formula  symmetry  method  energy separation to the next valence band of the same spin [eV]
BaNi3(P2O7)2  P21/c  r2SCAN+U  0.08
Li3Ca2OsO6  C2/m  r²SCAN  0.00